Simulation summary

Al₄Ni₃Ag (R3̄m); DFT (PBE); volume of the conventional unit cell (hexagonal axes, 24 atoms) 326.6 Å³
Sn₈IF₃₁ (P4mm); optB86b-vdW; volume of the conventional unit cell (40 atoms) 647.2 Å³; volume per atom 16.18 Å³
Ti₃Ru₄Si (Im3̄m); DFT (r2SCAN); volume of the conventional unit cell (16 atoms) 220.8 Å³
CsMoCl₃ (C2/c); r2SCAN+U; volume of the conventional unit cell 633.8 Å³; number of atoms in the cell 20; volume per atom 31.69 Å³
Co8O2(AsO6)(AsO4)2 (C2/m); r2SCAN+U; volume of the conventional unit cell (Z = 2) 584.3 Å³
ScNbO4 (Pmn21); DFT (PBEsol); volume of the conventional unit cell 135.9 Å³; number of atoms in the cell 12
RbHO (Cmc2₁); DFT (PBEsol); volume of the conventional unit cell (Z = 4) 181.2 Å³
Ta₃Mo₃C₂N (P3); DFT (PBEsol); volume of the conventional unit cell (Z = 1) 115.0 Å³
Zr3S4Se2 (P3m1); HSE06+D3(BJ); volume of the conventional unit cell 199.4 Å³; number of formula units Z 1; volume per atom 22.16 Å³
PdAg₃ (P6₃/mmc); PET-MAD-S 1.6 (machine-learned potential); volume of the conventional unit cell 134.1 Å³; number of formula units Z 2; volume per atom 16.76 Å³
Ag2SiS3 (P21/c); DFT (r2SCAN); volume of the conventional unit cell (24 atoms) 515.5 Å³
V₈Mo (I4/mmm); DFT (r2SCAN); volume of the conventional unit cell (Z = 2) 245.2 Å³
Sr₂BiSbO₄BrCl (Pm); DFT (PBEsol); volume of the conventional unit cell (Z = 1) 216.8 Å³
MgCdTe₂ (R3m); DFT (PBEsol); volume of the conventional unit cell (hexagonal axes) 402.9 Å³; number of formula units Z 3
RbNaZn₂P₂ (P3̄m1); DFT (LDA); volume of the conventional unit cell 128.6 Å³; number of formula units Z 1
MnPt2Zn8 (Immm); SevenNet-l3i5 (machine-learned potential) (remark: not the ground state); volume of the conventional unit cell (22 atoms) 330.7 Å³
Ga2GeSe5 (Cmcm); SevenNet-l3i5 (machine-learned potential); volume of the conventional unit cell (Z = 4) 941.1 Å³; volume per atom 29.41 Å³
BaSi₂O₂N₂ (Pbcn); DFT (r2SCAN); volume of the conventional unit cell 371.6 Å³; number of atoms in the cell 28
BaYSe₂H (P4/mmm); mBEEF; volume of the conventional unit cell (Z = 1) 135.1 Å³
Ag₂Se (Fm3̄m); DFT (PBE); volume of the conventional unit cell (Z = 4) 267.8 Å³
Pd₂Pt₂Zn (Immm); DFT (r2SCAN); volume of the conventional unit cell 147.5 Å³; number of atoms in the cell 10; volume per atom 14.75 Å³
Mg₂Sc₂Co (I4/mmm); SevenNet-l3i5 (machine-learned potential); volume of the conventional unit cell 200.9 Å³; number of atoms in the cell 10
C₇H₅CuN₄S (P2₁/c); r2SCAN+rVV10; volume of the conventional unit cell 787.7 Å³; number of formula units Z 4; volume per atom 10.94 Å³
AcAlGe (Imma); DFT (r2SCAN); volume of the conventional unit cell (Z = 4) 318.5 Å³
Li₄H (P3̄m1); r2SCAN+rVV10; volume of the conventional unit cell 75.65 Å³; number of formula units Z 1; volume per atom 15.13 Å³
PbCd₂Zn₃Se₆ (Cm); DFT (PBE); volume of the conventional unit cell 648.0 Å³; number of atoms in the cell 24; volume per atom 27.00 Å³
Pt₂GaSb (Pmn2₁); DFT (PBEsol); volume of the conventional unit cell (8 atoms) 141.4 Å³; volume per atom 17.68 Å³
wurtzite CdO (P6₃mc); DFT (PBEsol); volume of the conventional unit cell 64.87 Å³; number of formula units Z 2
PdGa3 (P42/mnm); DFT (r2SCAN); volume of the conventional unit cell 299.4 Å³; number of atoms in the cell 16
Nd3Ni2Al5 (Immm); DFT (r2SCAN); volume of the conventional unit cell (Z = 2) 430.0 Å³; volume per atom 21.50 Å³
VNiPt₇ (P312); DFT (r2SCAN); volume of the conventional unit cell (9 atoms) 131.9 Å³
Mg₃CdF₈ (Pm3̄m); DFT (PBEsol); volume of the conventional unit cell 129.9 Å³; number of formula units Z 1